ZrOS in P213, holes / HSE06 with spin–orbit coupling / maximum power factor divided by relaxation time at room temperature: 8.6 ×10¹⁰ W/(m K² s) / maximum power factor divided by relaxation time at 600 K: 27 ×10¹⁰ W/(m K² s) / maximum power factor divided by relaxation time at 900 K: 44 ×10¹⁰ W/(m K² s)
SrTe2 in I4/mcm, tetragonal, mobile electrons / r²SCAN with spin–orbit coupling (remark: The undoped crystal's own electrons and holes change the coefficient by 10 μV/K or more up to 10¹⁸ per cm³ at 600 K and up to 10¹⁹ at 900 K, and the second set's often at heavier doping and lower temperature too. Those values hang on the gap, and on giving electrons and holes the same relaxation time. r2SCAN usually makes a gap too narrow. HSE06 gives these bands a gap of 0.84 eV) / peak relaxation-time-normalized power factor at room temperature with S at least 100 μV K⁻¹ in absolute value: 49 ×10¹⁰ W/(m K² s)
CaPO3F·2H2O in P-1, electrons / HSE06 with spin–orbit coupling / maximum power factor divided by relaxation time at room temperature: 3.0 ×10¹⁰ W/(m K² s) / maximum power factor divided by relaxation time at 600 K: 8.4 ×10¹⁰ W/(m K² s) / maximum power factor divided by relaxation time at 900 K: 15 ×10¹⁰ W/(m K² s)
Be2Sn2As3P in C2, monoclinic, holes / r²SCAN with spin–orbit coupling (remark: The undoped crystal's own electrons and holes change the coefficient by 10 μV/K or more up to 10¹⁸ per cm³ at 900 K, and the second set's often at heavier doping and lower temperature too. Those values hang on the gap, and on giving electrons and holes the same relaxation time. r2SCAN usually makes a gap too narrow. HSE06 gives these bands a gap of 1.26 eV) / maximum power factor divided by relaxation time at room temperature: 7.3 ×10¹⁰ W/(m K² s) / maximum power factor divided by relaxation time at 600 K: 27 ×10¹⁰ W/(m K² s) / maximum power factor divided by relaxation time at 900 K: 55 ×10¹⁰ W/(m K² s)
SrAu2GeSe4 in I222, electrons / r²SCAN with spin–orbit coupling (remark: The undoped crystal's own electrons and holes change the coefficient by 10 μV/K or more up to 10¹⁸ per cm³ at 900 K, and the second set's often at heavier doping and lower temperature too. Those values hang on the gap, and on giving electrons and holes the same relaxation time. r2SCAN usually makes a gap too narrow. HSE06 gives these bands a gap of 1.11 eV) / peak relaxation-time-normalized power factor at room temperature with S at least 100 μV K⁻¹ in absolute value: 4.3 ×10¹⁰ W/(m K² s) / peak relaxation-time-normalized power factor at 600 K with S at least 100 μV K⁻¹ in absolute value: 15 ×10¹⁰ W/(m K² s)
C2H10Li2N2O8S2 in C2/c, monoclinic, mobile electrons / HSE06 with spin–orbit coupling / maximum power factor divided by relaxation time at room temperature: 5.2 ×10¹⁰ W/(m K² s) / maximum power factor divided by relaxation time at 600 K: 13 ×10¹⁰ W/(m K² s) / maximum power factor divided by relaxation time at 900 K: 21 ×10¹⁰ W/(m K² s)
monoclinic GeAs in C2/m, monoclinic, mobile electrons / HSE06 with spin–orbit coupling / maximum power factor divided by relaxation time at room temperature: 19 ×10¹⁰ W/(m K² s) / maximum power factor divided by relaxation time at 600 K: 55 ×10¹⁰ W/(m K² s) / maximum power factor divided by relaxation time at 900 K: 99 ×10¹⁰ W/(m K² s)
CaCdSn in P-62m, electrons / HSE06 with spin–orbit coupling / maximum power factor divided by relaxation time at room temperature: 21 ×10¹⁰ W/(m K² s) / maximum power factor divided by relaxation time at 600 K: 45 ×10¹⁰ W/(m K² s) / maximum power factor divided by relaxation time at 900 K: 68 ×10¹⁰ W/(m K² s)